Formula & Symmetry & Case & Method & Remark & Result \\
\hline
Be2SeTe & I-42d & - & r2SCAN & - & mean electronic dielectric constant ε$_{∞}$ 6.320; zero-frequency electronic refractive index (directional average) 2.514; n$_{e}$ − n$_{o}$ 0.004 \\
zinc-blende GaAs & F$\bar{4}$3m, cubic & vacancy-O pair (V$_{\mathrm{As}}$–O$_{\mathrm{As}}$) & HSE06 & the host may rearrange around O_As–v_As(0); O_As–v_As can rearrange into a lower defect & metastable trap level E$_{t}$ − E$_{v}$ (+/0) 0.35 eV; metastable trap depth E$_{c}$ − E$_{t}$ (+/0) 1.00 eV; metastable trap level E$_{t}$ − E$_{v}$ (0/-) 1.25 eV; metastable trap depth E$_{c}$ − E$_{t}$ (0/-) 0.10 eV \\